Calculated properties

Na4Ce3PmS8 (R-3m) by r²SCAN -> M_tot (excl. Pm 4f) 3 μB per formula unit, magnetization μ0M (Pm-4f moments not included) 0.088 T